## La₂InI₂ (P3̄m1)
r2SCAN+rVV10 results
total magnetic moment: 0.00 μB per formula unit

## Pd12Ag6Hg14Cd15S10 (P-4m2)
r2SCAN+rVV10 results
total magnetic moment: 0.00 μB per formula unit

## CuSO4·5H2O (P-1)
SCAN results
total magnetic moment: 1.00 μB per formula unit

## anti-Ruddlesden-Popper Na₄OI₂
r2SCAN+rVV10 results
total magnetic moment: 0.00 μB per formula unit

## NaSrLaF₆ (P3)
r2SCAN results
total magnetic moment: 0.00 μB per formula unit

## cubic GeTe (Fm-3m)
r2SCAN+rVV10 results
total magnetic moment: 0.00 μB per formula unit

## Na3FeSiO4(BO3) (P21/m)
r2SCAN+U results
total magnetic moment: 0.00 μB per formula unit

## Hg₂ICl (I4mm)
r2SCAN+D4 results
total magnetic moment: 0.00 μB per formula unit

## Li2Y2FeS5 (I4/mmm)
r2SCAN results
total magnetic moment: 0.00 μB per formula unit

## MgPdAl (Imma)
r2SCAN results
total magnetic moment: 0.00 μB per formula unit

## Sc₄Co₃Rh (Pmmm)
r2SCAN results
total magnetic moment: 0.00 μB per formula unit

## Nb₆WBi (P4/nmm)
r2SCAN results
total magnetic moment: 0.00 μB per formula unit

## Ge3MoN4 (P63)
r2SCAN results
total magnetic moment: 0.00 μB per formula unit

## Zr₃Sn₈O₂₂ (P1̄)
r2SCAN results
total magnetic moment: 0.00 μB per formula unit

## BaFeHfO4 (I4mm)
PBEsol results
remark: another spin order may be lower
total magnetic moment: 2.42 μB per formula unit

## WVSe4 (P-3m1)
PBE+D3(BJ) results
remark: another spin order may be lower
total magnetic moment: 0.86 μB per formula unit

## TaBeB (P6̄2m)
PBE results
total magnetic moment: 0.00 μB per formula unit

## Rb₅GdMo₄O₁₆ (P2/m)
r2SCAN+U results
remark: the magnetic order is undecided
total magnetic moment: 7.00 μB per formula unit

## AgBaErS₃ (C2/m)
PBE results
remark: 4f moments left out
total magnetic moment: 0.00 μB per formula unit

## HoCrO₄ (P2₁/c)
r2SCAN results
remark: 4f moments left out
total magnetic moment: 1.00 μB per formula unit

## Mo₆C₅ (P6₃/mmc)
r2SCAN results
total magnetic moment: 0.00 μB per formula unit

## LaPdMnGe₂ (I4̄m2)
PBEsol results
total magnetic moment: 3.67 μB per formula unit

## 2H-VTe₂ (P6₃/mmc)
r2SCAN+D3(BJ)+SOC results
remark: other calculations of this phase find no net moment
total magnetic moment: 1.01 μB per formula unit

## RhBO₃ (R3̄c)
r2SCAN+U results
total magnetic moment: 0.00 μB per formula unit

## Na₂CoMo₂O₈ (P1̄)
r2SCAN results
total magnetic moment: 0.00 μB per formula unit

## Ca₃SnBr₃ (Pm3̄m)
r2SCAN results
remark: the magnetic order is undecided
total magnetic moment: 0.3 μB per formula unit

## SrCaVTaO₆ (Pmmm)
PBEsol results
remark: another spin order may be lower
total magnetic moment: 1.90 μB per formula unit

## KGdTe₂ (R3̄m)
PBEsol+U+SOC results
remark: other calculations of this phase find no net moment
total magnetic moment: 6.96 μB per formula unit

## BaCuAs (P63/mmc)
r2SCAN+rVV10 results
total magnetic moment: 0.00 μB per formula unit

## DyVO₄ (I4₁/amd)
HSEsol results
remark: other calculations of this phase find no net moment
total magnetic moment: 5.00 μB per formula unit

## Ac₂AgHg (Fm3̄m)
r2SCAN results
total magnetic moment: 0.00 μB per formula unit

## K₂Na₂V₂O₅ (P2₁/c)
PBE+U results
total magnetic moment: 0.00 μB per formula unit